With PBEsol+DMFT, we obtain for Au1 Li1 Pd1 [Imma, orthorhombic] (1/1 superlattice) a long-time d-shell moment in the paramagnet (maximum over sites) of 0.019 μB, a maximum short-time (τ = 0) d-shell moment of 0.567 μB and a mass enhancement m*/m of 1.020. Calculations on C10H17Cl4N3V [P-1] with DFT-HSE06 yield a maximum magnitude of the atomic-sphere moment μ(V) of 0.82 μB and a maximum magnitude of the atomic-sphere moment μ(N) of 0.12 μB. With r2SCAN with HSE06 band edges, we obtain for a Zn vacancy defect (VZn) in zinc gallium selenide [P4̄2m, tetragonal] a transition level ε(2+/+) measured from the VBM of 0.41 eV, a transition level ε(2+/+) measured down from the CBM of 1.77 eV, a transition level ε(+/0) measured from the VBM of 0.60 eV, a transition level ε(+/0) measured down from the CBM of 1.58 eV, a transition level ε(-/2-) measured from the VBM of 1.43 eV and a transition level ε(-/2-) measured down from the CBM of 0.74 eV. Calculations on CaAu(BF4)F6 [R-3] with r2SCAN+rVV10 yield a density of 4.44 g cm⁻³, an E_hull (compound itself excluded from the hull) of 14 meV atom⁻¹ and an E_coh per atom of 4.07 eV/atom. With r2SCAN+rVV10, we obtain for Ir1 Nb3 S8 [C2/c, monoclinic] a heat of formation of -1.01 eV/atom. Calculations on Ag1 Na2 O2 Rb1 [Pnnm, orthorhombic] with DFT-HSE06 yield a computed E_g of 3.10 eV. With r2SCAN+rVV10 with HSE06 band edges, we obtain for a MgSc₂S₄(100)/LaN(100) junction a valence band offset ΔE_v (positive if lower in LaN) of -2.07 eV and a conduction band offset ΔE_c (positive if lower in LaN) of -0.105 eV. With DFT-r2SCAN, we obtain for Al24 Mg4 Pd9 [P1̄, triclinic] a heat of formation of -0.51 eV/atom. With DFT-r2SCAN, we obtain for Ta3WMo2 [P4/mmm] a cell parameter a of 3.218 Å, a c of 9.660 Å, a density of 15.25 g cm⁻³ and a ⟨d_NN⟩ of 2.785 Å. Calculations on As3 In5 Se3 [Pmm2, orthorhombic] with r2SCAN+rVV10 yield a mean Bader basin volume V_Bader of In of 22.5 Å^3, a mean Bader basin volume V_Bader of As of 32.3 Å^3 and a mean Bader basin volume V_Bader of Se of 36.7 Å^3. Calculations on PaRuPt2 [P4/mmm] with DFT-r2SCAN yield a real relative permittivity (n² − k²) at 633 nm of 11 and an imaginary part of the dielectric constant at a wavelength of 633 nm of 18. Calculations on Bi1 O1 Se2 Y1 [P4/nmm, tetragonal] with r2SCAN+rVV10 yield an Y-site V_zz of 9.17 ×10²¹ V/m², a η of the EFG at Y of 0.00, a Bi-site V_zz of -33.4 ×10²¹ V/m², a η of the EFG at Bi of 0.00, a magnitude of the Bi quadrupole coupling constant of 341 MHz and a max. NQR freq. (Bi) of 56.8 MHz. With DFT-r2SCAN, we obtain for Co5 Pd1 Ti6 [Immm, orthorhombic] a 3d orbital population per Ti atom (occupied states) of 2.9, a mean energy of the filled titanium 3d states measured from the Fermi level of -2.29 eV, a 3d orbital population per Co atom (occupied states) of 7.8, a mean energy of the filled cobalt 3d states measured from the Fermi level of -2.71 eV, a 4d orbital population per Pd atom (occupied states) of 9.1 and a mean energy of the filled palladium 4d states measured from the Fermi level of -4.55 eV. With DFT-r2SCAN, we obtain for TiRh3Al2 [P4/mmm] a Ti-site V_zz of 1.38 ×10²¹ V/m², a η of the EFG at Ti of 0.00, a magnitude of the Ti quadrupole coupling constant of 8.25 MHz, a max. NQR freq. (Ti) of 1.77 MHz, an Al-site V_zz of -0.36 ×10²¹ V/m² and a η of the EFG at Al of 0.00. With DFT-r2SCAN, we obtain for O1 Si2 Sr6 [P2₁/c, monoclinic] a ∂E_g/∂p of 62.4 meV/GPa, a computed derivative of the band gap with respect to ln V of -1.75 eV, a computed slope of the minimum direct gap vs. ln(V/V_0) of -1.34 eV and a K of 28.1 GPa. With DFT-r2SCAN, we obtain for zinc metagermanate [Amm2, orthorhombic] an electron DOS mass m_de of 0.34 m0, a conduction-band effective DOS at 300 K of 4.9e+18 cm⁻³, an energy distance from the lowest conduction band to the next of 3.08 eV, a hole effective mass m_h* of 1.8 m0, a hole density-of-states effective mass of 5.4 m0 and a VB effective density of states at 300 K of 3.1e+20 cm⁻³. Calculations on Au2 K1 Rb3 Sb2 [Pm, monoclinic] with r2SCAN+rVV10 shifted to the HSE06 gap yield a computed onset energy in excess of the band gap E_g of 0.42 eV, a direct absorption edge (α = 10 μm⁻¹) of 2.36 eV, an α_dir(589 nm) of 2.6 per μm and an ideal solar conversion efficiency of a 0.5 micron thick PV cell without phonon-assisted absorption of 21.5 %. With DFT-r2SCAN, we obtain for Co1 Fe1 V6 [Pm3̄, cubic] an optical absorption per unit volume of a small spherical particle in water between 400 and 700 nm of 9.9 μm²/μm³ and an optical absorption per unit volume of a small spherical particle in water between 700 and 1350 nm of 2.3 μm²/μm³. Calculations on Cs1 F4 Nb1 Ni1 O2 [C2, monoclinic] with r2SCAN+U yield an average net Bader charge per Cs atom of 0.94 e, an average net Bader charge per Ni atom of 1.50 e, an average net Bader charge per Nb atom of 2.93 e, an average net Bader charge per O atom of -1.14 e and an average net Bader charge per F atom of -0.77 e. With DFT-r2SCAN, we obtain for Sc2MgAu4Ga [R-3m] a heat of formation of -0.71 eV/atom. With DFT-r2SCAN, we obtain for Cu4 P8 Si1 [I4₁/a, tetragonal] an E_hull of 8 meV atom⁻¹, an E_coh per atom of 3.82 eV/atom and a density of 4.16 g cm⁻³. Calculations on the interface of BaTi0.75Zr0.25O3 with SrHf0.25Zr0.75O3, pseudomorphic on BaTi0.75Zr0.25O3(001) with a dielectric-dependent hybrid+SOC (remark: this method failed a lab check: barrier for electrons) yield a conduction band offset ΔE_c (positive if lower in BaTi0.75Zr0.25O3) of 1.944 eV. With DFT-HSE06, we obtain for Cr2 La2 O7 Sr1 [I4/mmm, tetragonal] a maximum magnitude of the atomic-sphere moment μ(Cr) of 2.35 μB. Calculations on Cu2 Mg1 O2 Se2 Sr2 [I4/mmm, tetragonal] with DFT-PBEsol yield a frequency of the lowest Γ-point optical mode (negative values denote imaginary frequencies) of 40.05 cm^-1. With r2SCAN with HSE06 band edges, we obtain for a N-on-P substitution (NP) in marcasite-type iron diphosphide [Pnnm, orthorhombic] a FWHM at 300 K of the luminescence from electron capture by a centre of charge +1 of 0.28 eV. Calculations on rhombohedral La₂MnNiO₆ [R3̄, rhombohedral] with DFT-r2SCAN yield a frequency of the lowest Γ-point optical mode (negative values denote imaginary frequencies) of 52.83 cm^-1. Calculations on holes in CdZn4O5 [I-4m2] with HSE06+SOC yield a (PF/τ)_max (300 K) of 16 ×10¹⁰ W/(m K² s), a (PF/τ)_max (600 K) of 36 ×10¹⁰ W/(m K² s) and a (PF/τ)_max (900 K) of 57 ×10¹⁰ W/(m K² s). Calculations on B2 Li1 O6 Sb1 [P2₁/c, monoclinic] with DFT-HSE06 yield a computed E_g of 5.48 eV. With PBE+D3, we obtain for terbium tetraboride [P4/mbm, tetragonal] an elastic modulus C33 of 453 GPa, an elastic modulus C44 of 121 GPa and an elastic modulus C66 of 137 GPa. Calculations on interstitial Se in Hg3CdSe4 [Pmn21] with a hydrogen-like model (on r2SCAN's band mass) (remark: a hydrogen-like estimate) yield a donor transition level below the conduction band minimum of 0.00 eV. Calculations on Eu1 Ni5 [P6/mmm, hexagonal] with PBEsol+SOC yield a net magnetic moment μ of 0.78 μB/atom. With DFT-r2SCAN, we obtain for In3 Pd2 Rh1 [P3̄m1, trigonal] an average volume per atom of 17.1 A^3/atom.